Calculations on Mo1 Ni3 (Pmmn) with r2SCAN meta-GGA yield an average interband dielectric loss factor ε″ over the 800–2500 nm band of 45.
With r2SCAN+U, we obtain for columbite-type nickel metavanadate a hole effective mass along the c axis of 2.3 m0, a m*_h,a of 3.4 m0 and a hole effective mass along b of 3.8 m0.
With r2SCAN meta-GGA, we obtain for Li1 O7 P2 Rh1 (P21) a number of 4d electrons per rhodium atom in filled states of 7.2, a DOS-weighted average of E − E_VBM over occupied Rh 4d states of -2.01 eV, a number of 3p electrons per phosphorus atom in filled states of 1.1, a DOS-weighted average of E − E_VBM over occupied P 3p states of -6.76 eV, a number of 2p electrons per oxygen atom in filled states of 5.0 and a DOS-weighted average of E − E_VBM over occupied O 2p states of -4.48 eV.
Calculations on BaAu2GeS4 (C2221) with r2SCAN meta-GGA yield an enthalpy of formation of -0.89 eV per atom.
With r2SCAN+rVV10, we obtain for SnBrI (Pnma) (+1.5% biaxial strain in the (001) plane) a largest I–ligand distance in the first coordination shell of 3.072 angstrom and a strain component in the direction normal to (001) of -1.323 %.
Calculations on Mo1 N1 Ta1 (P4/nmm) with PBEsol + spin-orbit coupling yield a maximum phonon energy of 77 meV.
Calculations on Ag1 Al3 Sr2 (Cm) with r2SCAN meta-GGA yield a CIELAB lightness of 80, a CIELAB red-green coordinate a* of 0.00, a b* value of 2 and a chroma in the CIE L*a*b* colour space of 2.
Calculations on Mg2ZnO3 (P-6m2) with HSE06 hybrid DFT yield a calculated energy gap of 3.62 eV.